Compound	Space group	Case	Method	Result
Cs<sub>2</sub>Hg<sub>3</sub>Ge<sub>2</sub>S<sub>8</sub>	P-1, #2	hole-type charge carriers	r2SCAN + SOC	Seebeck coefficient at 300 K (doping 1e+18 per cm³) 618 μV/K; Seebeck coefficient at 300 K (doping 1e+19 per cm³) 421 μV/K; Seebeck coefficient at 300 K (doping 1e+20 per cm³) 236 μV/K; Seebeck coefficient at 300 K (doping 1e+21 per cm³) 93 μV/K
SnBrCl	Pnma, #62	negative charge carriers (e⁻)	r2SCAN + SOC	Seebeck coefficient at 300 K (doping 1e+18 per cm³) -556 μV/K; Seebeck coefficient at 300 K (doping 1e+19 per cm³) -359 μV/K; Seebeck coefficient at 300 K (doping 1e+20 per cm³) -169 μV/K; Seebeck coefficient at 300 K (doping 1e+21 per cm³) -31 μV/K
orthorhombic Bi<sub>2</sub>SiO<sub>5</sub>	Cmc2<sub>1</sub>, #36	negative charge carriers (e⁻)	r2SCAN + SOC	Seebeck coefficient at 300 K (doping 1e+18 per cm³) -492 μV/K; Seebeck coefficient at 300 K (doping 1e+19 per cm³) -295 μV/K; Seebeck coefficient at 300 K (doping 1e+20 per cm³) -116 μV/K; Seebeck coefficient at 300 K (doping 1e+21 per cm³) -18 μV/K
parakeldyshite (Na<sub>2</sub>ZrSi<sub>2</sub>O<sub>7</sub>)	-	negative charge carriers (e⁻)	HSE06 + SOC	Seebeck coefficient at 300 K (doping 1e+18 per cm³) -428 μV/K; Seebeck coefficient at 300 K (doping 1e+19 per cm³) -237 μV/K; Seebeck coefficient at 300 K (doping 1e+20 per cm³) -80 μV/K
LiLa2NbO6	P21/c	holes	r2SCAN + SOC	Seebeck coefficient at 300 K (doping 1e+18 per cm³) 780 μV/K; Seebeck coefficient at 300 K (doping 1e+19 per cm³) 582 μV/K; Seebeck coefficient at 300 K (doping 1e+20 per cm³) 384 μV/K; Seebeck coefficient at 300 K (doping 1e+21 per cm³) 187 μV/K
Li<sub>3</sub>SbO<sub>4</sub>	P2/c, #13	negative charge carriers (e⁻)	HSE06 + SOC	Seebeck coefficient at 300 K (doping 1e+18 per cm³) -420 μV/K; Seebeck coefficient at 300 K (doping 1e+19 per cm³) -228 μV/K; Seebeck coefficient at 300 K (doping 1e+20 per cm³) -77 μV/K
YRh<sub>3</sub>C	Pm-3m, #221	negative charge carriers (e⁻)	HSE06 + SOC	Seebeck coefficient at 300 K (doping 1e+18 per cm³) -10 μV/K; Seebeck coefficient at 300 K (doping 1e+19 per cm³) -10 μV/K; Seebeck coefficient at 300 K (doping 1e+20 per cm³) -11 μV/K; Seebeck coefficient at 300 K (doping 1e+21 per cm³) -11 μV/K
Y<sub>2</sub>RhSbO<sub>7</sub>	Imma, #74	hole-type charge carriers	HSE06 + SOC	Seebeck coefficient at 300 K (doping 1e+18 per cm³) 555 μV/K; Seebeck coefficient at 300 K (doping 1e+19 per cm³) 358 μV/K; Seebeck coefficient at 300 K (doping 1e+20 per cm³) 173 μV/K; Seebeck coefficient at 300 K (doping 1e+21 per cm³) 50 μV/K
TaSbO5	C2/c	electrons	HSE06 + SOC	Seebeck coefficient at 300 K (doping 1e+18 per cm³) -510 μV/K; Seebeck coefficient at 300 K (doping 1e+19 per cm³) -314 μV/K; Seebeck coefficient at 300 K (doping 1e+20 per cm³) -136 μV/K; Seebeck coefficient at 300 K (doping 1e+21 per cm³) -45 μV/K
NaI	Fm-3m, #225	negative charge carriers (e⁻)	HSE06 + SOC	Seebeck coefficient at 300 K (doping 1e+18 per cm³) -326 μV/K; Seebeck coefficient at 300 K (doping 1e+19 per cm³) -146 μV/K; Seebeck coefficient at 300 K (doping 1e+20 per cm³) -39 μV/K
Ba<sub>2</sub>CaO<sub>3</sub>	P-3m1, #164	hole-type charge carriers	HSE06 + SOC	Seebeck coefficient at 300 K (doping 1e+18 per cm³) 736 μV/K; Seebeck coefficient at 300 K (doping 1e+19 per cm³) 538 μV/K; Seebeck coefficient at 300 K (doping 1e+20 per cm³) 341 μV/K; Seebeck coefficient at 300 K (doping 1e+21 per cm³) 162 μV/K
Sr<sub>3</sub>Se<sub>2</sub>S	P-3m1, #164	hole-type charge carriers	HSE06 + SOC	Seebeck coefficient at 300 K (doping 1e+18 per cm³) 474 μV/K; Seebeck coefficient at 300 K (doping 1e+19 per cm³) 285 μV/K; Seebeck coefficient at 300 K (doping 1e+20 per cm³) 133 μV/K; Seebeck coefficient at 300 K (doping 1e+21 per cm³) 32 μV/K